Task: estimate the r²SCAN+U result for Li2BaNpF8 (space group C2).
Answer: field gradient Vzz (Ba) -9.05 ×10²¹ V/m², field gradient's asymmetry (Ba) 0.20, quadrupole coupling size (Ba) 51.7 MHz and highest NQR line (Ba) 26.0 MHz

Q: What does r²SCAN give for InMnNb6 (space group Pm-3)?
A: The field gradient Vzz (Nb) is 10.2 ×10²¹ V/m², the field gradient's asymmetry (Nb) is 0.61, the quadrupole coupling size (Nb) is 78.8 MHz, the highest NQR line (Nb) is 12.7 MHz, the field gradient Vzz (Mn) is 0.00 ×10²¹ V/m² and the field gradient Vzz (In) is 0.00 ×10²¹ V/m².

Q: What does r²SCAN give for CaSc5Zn6 (space group Immm)?
A: The field gradient Vzz (Ca) is -0.58 ×10²¹ V/m², the field gradient's asymmetry (Ca) is 0.66, the quadrupole coupling size (Ca) is 0.577 MHz and the highest NQR line (Ca) is 0.118 MHz.

Task: estimate the r²SCAN result for Rh6MnMo (space group P4/mmm).
Answer: field gradient Vzz (Mo) -2.19 ×10²¹ V/m², field gradient's asymmetry (Mo) 0.00, quadrupole coupling size (Mo) 1.16 MHz, highest NQR line (Mo) 0.349 MHz, field gradient Vzz (Mn) -0.19 ×10²¹ V/m² and field gradient's asymmetry (Mn) 0.00

Task: estimate the r²SCAN result for TiHf2ScN4 (space group P2/m).
Answer: field gradient Vzz (Sc) 0.16 ×10²¹ V/m², field gradient's asymmetry (Sc) 0.87, quadrupole coupling size (Sc) 0.870 MHz, highest NQR line (Sc) 0.171 MHz, field gradient Vzz (Ti) -0.44 ×10²¹ V/m² and field gradient's asymmetry (Ti) 0.45

Q: What does r²SCAN+rVV10 give for AgCl2F2 (space group P4/mbm)?
A: The field gradient Vzz (F) is 20.2 ×10²¹ V/m² and the field gradient's asymmetry (F) is 0.03.

Task: estimate the r²SCAN result for InBa2Si (space group Amm2).
Answer: field gradient Vzz (In) -5.51 ×10²¹ V/m², field gradient's asymmetry (In) 0.82, quadrupole coupling size (In) 103 MHz, highest NQR line (In) 16.2 MHz, field gradient Vzz (Si) -1.86 ×10²¹ V/m² and field gradient's asymmetry (Si) 0.89

Task: estimate the r²SCAN+rVV10 result for C14H15NO2 (space group P21).
Answer: field gradient Vzz (N) -7.18 ×10²¹ V/m², field gradient's asymmetry (N) 0.08, quadrupole coupling size (N) 3.55 MHz and highest NQR line (N) 2.74 MHz

Task: estimate the r²SCAN result for skutterudite Os4CeP12.
Answer: field gradient Vzz (Ce) 0.00 ×10²¹ V/m², field gradient Vzz (P) -6.11 ×10²¹ V/m² and field gradient's asymmetry (P) 0.50

Task: estimate the r²SCAN+rVV10 result for Cd2TlLiBr6 (space group C2/c).
Answer: field gradient Vzz (Li) -0.053 ×10²¹ V/m², field gradient's asymmetry (Li) 0.15, quadrupole coupling size (Li) 0.052 MHz, highest NQR line (Li) 0.026 MHz, field gradient Vzz (Tl) -9.91 ×10²¹ V/m² and field gradient's asymmetry (Tl) 0.33

Task: estimate the r²SCAN result for TiTl2Cl2F4 (space group C2/m).
Answer: field gradient Vzz (Tl) 5.94 ×10²¹ V/m², field gradient's asymmetry (Tl) 0.83, field gradient Vzz (Ti) 10.5 ×10²¹ V/m², field gradient's asymmetry (Ti) 0.13, quadrupole coupling size (Ti) 62.9 MHz and highest NQR line (Ti) 13.5 MHz

Task: estimate the r²SCAN+rVV10 result for Hg3ZrO2F6 (space group P-3m1).
Answer: field gradient Vzz (Zr) -0.025 ×10²¹ V/m², quadrupole coupling size (Zr) 0.108 MHz, highest NQR line (Zr) 0.032 MHz, field gradient Vzz (O) -11.4 ×10²¹ V/m², field gradient's asymmetry (O) 0.00 and quadrupole coupling size (O) 7.08 MHz

Task: estimate the r²SCAN result for ordered Ti3Ga0.5Al0.5 (space group P-6m2).
Answer: field gradient Vzz (Ga) 0.20 ×10²¹ V/m², field gradient's asymmetry (Ga) 0.00, quadrupole coupling size (Ga) 0.835 MHz, highest NQR line (Ga) 0.417 MHz, field gradient Vzz (Al) 0.05 ×10²¹ V/m² and field gradient's asymmetry (Al) 0.00

Q: What does r²SCAN give for Pd12MnLa3 (space group P4/mmm)?
A: The field gradient Vzz (Mn) is -0.07 ×10²¹ V/m², the field gradient's asymmetry (Mn) is 0.22, the quadrupole coupling size (Mn) is 0.522 MHz and the highest NQR line (Mn) is 0.155 MHz.

Task: estimate the r²SCAN result for PdTiZr (space group I4mm).
Answer: field gradient Vzz (Zr) 0.35 ×10²¹ V/m², field gradient's asymmetry (Zr) 0.00, quadrupole coupling size (Zr) 1.48 MHz, highest NQR line (Zr) 0.444 MHz, field gradient Vzz (Ti) 1.49 ×10²¹ V/m² and field gradient's asymmetry (Ti) 0.00

Task: estimate the r²SCAN+rVV10 result for rhombohedral perovskite cesium germanium bromide.
Answer: field gradient Vzz (Cs) 0.80 ×10²¹ V/m², field gradient's asymmetry (Cs) 0.00, quadrupole coupling size (Cs) 0.067 MHz, highest NQR line (Cs) 0.014 MHz, field gradient Vzz (Ge) -3.14 ×10²¹ V/m² and field gradient's asymmetry (Ge) 0.00

Q: What does r²SCAN+rVV10 give for TiNiK2Se4 (space group C2/c)?
A: The field gradient Vzz (Ni) is 7.72 ×10²¹ V/m², the field gradient's asymmetry (Ni) is 0.09, the quadrupole coupling size (Ni) is 30.3 MHz, the highest NQR line (Ni) is 15.1 MHz, the field gradient Vzz (Ti) is -1.83 ×10²¹ V/m² and the field gradient's asymmetry (Ti) is 0.72.

Task: estimate the r²SCAN result for Al4TiO8 (space group C2/m).
Answer: field gradient Vzz (Ti) -4.67 ×10²¹ V/m², field gradient's asymmetry (Ti) 0.28, quadrupole coupling size (Ti) 27.9 MHz and highest NQR line (Ti) 5.93 MHz

Q: What does r²SCAN give for CuFe3Nb2 (space group P6_3/mmc)?
A: The field gradient Vzz (Nb) is 1.93 ×10²¹ V/m², the field gradient's asymmetry (Nb) is 0.00, the quadrupole coupling size (Nb) is 15.0 MHz, the highest NQR line (Nb) is 2.50 MHz, the field gradient Vzz (Fe) is -4.25 ×10²¹ V/m² and the field gradient's asymmetry (Fe) is 0.09.

Q: What does r²SCAN give for WFeRh2 (space group I4/mmm)?
A: The field gradient Vzz (W) is -0.45 ×10²¹ V/m², the field gradient's asymmetry (W) is 0.00, the field gradient Vzz (Fe) is 3.09 ×10²¹ V/m², the field gradient's asymmetry (Fe) is 0.00, the field gradient Vzz (Rh) is 1.53 ×10²¹ V/m² and the field gradient's asymmetry (Rh) is 0.00.

Q: What does r²SCAN give for AuCrTi2 (space group P4/mmm)?
A: The field gradient Vzz (Ti) is 1.01 ×10²¹ V/m², the field gradient's asymmetry (Ti) is 0.00, the quadrupole coupling size (Ti) is 6.03 MHz, the highest NQR line (Ti) is 1.29 MHz, the field gradient Vzz (Cr) is 4.38 ×10²¹ V/m² and the field gradient's asymmetry (Cr) is 0.00.

Q: What does r²SCAN+rVV10 give for Bi2CeK3Se6 (space group C2/m)?
A: The field gradient Vzz (Bi) is -2.51 ×10²¹ V/m², the field gradient's asymmetry (Bi) is 0.02, the quadrupole coupling size (Bi) is 25.7 MHz and the highest NQR line (Bi) is 4.28 MHz.

Q: What does r²SCAN give for In6Ir6Sr (space group Immm)?
A: The field gradient Vzz (Sr) is -0.82 ×10²¹ V/m², the field gradient's asymmetry (Sr) is 0.87, the quadrupole coupling size (Sr) is 6.08 MHz and the highest NQR line (Sr) is 0.949 MHz.

Task: estimate the r²SCAN result for GaNi2La5 (space group I4/mcm).
Answer: field gradient Vzz (Ni) -4.49 ×10²¹ V/m², field gradient's asymmetry (Ni) 0.11, quadrupole coupling size (Ni) 17.6 MHz, highest NQR line (Ni) 8.82 MHz, field gradient Vzz (Ga) -1.76 ×10²¹ V/m² and field gradient's asymmetry (Ga) 0.00

Q: What does r²SCAN give for LaWO4Br (space group C2/m)?
A: The field gradient Vzz (Br) is 6.64 ×10²¹ V/m², the field gradient's asymmetry (Br) is 0.21, the quadrupole coupling size (Br) is 49.6 MHz and the highest NQR line (Br) is 25.0 MHz.

Task: estimate the r²SCAN+rVV10 result for RhPd2Te6 (space group C2/m).
Answer: field gradient Vzz (Pd) -1.22 ×10²¹ V/m², field gradient's asymmetry (Pd) 0.57, quadrupole coupling size (Pd) 19.4 MHz, highest NQR line (Pd) 5.53 MHz, field gradient Vzz (Rh) 1.60 ×10²¹ V/m² and field gradient's asymmetry (Rh) 0.84

Task: estimate the r²SCAN+rVV10 result for TiSc2Cs2Se6 (space group C2/m).
Answer: field gradient Vzz (Cs) -14.4 ×10²¹ V/m², field gradient's asymmetry (Cs) 0.07, quadrupole coupling size (Cs) 1.19 MHz, highest NQR line (Cs) 0.255 MHz, field gradient Vzz (Sc) -0.184 ×10²¹ V/m² and field gradient's asymmetry (Sc) 0.50

Task: estimate the r²SCAN result for Ir4MgCa2P3 (space group P-4m2).
Answer: field gradient Vzz (Ca) 1.97 ×10²¹ V/m², field gradient's asymmetry (Ca) 0.10, quadrupole coupling size (Ca) 1.94 MHz, highest NQR line (Ca) 0.416 MHz, field gradient Vzz (Mg) -0.52 ×10²¹ V/m² and field gradient's asymmetry (Mg) 0.00

Q: What does r²SCAN give for RhFeCr (space group I4mm)?
A: The field gradient Vzz (Cr) is -0.26 ×10²¹ V/m², the field gradient's asymmetry (Cr) is 0.00, the quadrupole coupling size (Cr) is 0.931 MHz, the highest NQR line (Cr) is 0.465 MHz, the field gradient Vzz (Fe) is 1.04 ×10²¹ V/m² and the field gradient's asymmetry (Fe) is 0.00.

Task: estimate the r²SCAN result for AlCo2Dy2 (space group Immm).
Answer: field gradient Vzz (Co) 1.20 ×10²¹ V/m², field gradient's asymmetry (Co) 0.58, quadrupole coupling size (Co) 12.2 MHz, highest NQR line (Co) 2.52 MHz, field gradient Vzz (Al) 2.44 ×10²¹ V/m² and field gradient's asymmetry (Al) 0.78

Task: estimate the r²SCAN result for Mn5Ga2Si (space group I4/mmm).
Answer: field gradient Vzz (Ga) -6.07 ×10²¹ V/m², field gradient's asymmetry (Ga) 0.00, quadrupole coupling size (Ga) 25.1 MHz, highest NQR line (Ga) 12.5 MHz, field gradient Vzz (Si) -1.05 ×10²¹ V/m² and field gradient's asymmetry (Si) 0.00

Task: estimate the r²SCAN result for K2Ni2CrSe4 (space group C2/m).
Answer: field gradient Vzz (K) -1.64 ×10²¹ V/m², field gradient's asymmetry (K) 0.27, quadrupole coupling size (K) 2.39 MHz, highest NQR line (K) 1.21 MHz, field gradient Vzz (Ni) 3.41 ×10²¹ V/m² and field gradient's asymmetry (Ni) 0.73